First-principles data

crystal; symmetry; functional; field gradient Vzz (Ti) [×10²¹ V/m²]; field gradient's asymmetry (Ti); quadrupole coupling size (Ti) [MHz]; highest NQR line (Ti) [MHz]; field gradient Vzz (V) [×10²¹ V/m²]; field gradient's asymmetry (V)
VTiO4; P2/c; r²SCAN+U; 3.45; 0.58; 20.6; 4.26; 7.56; 0.04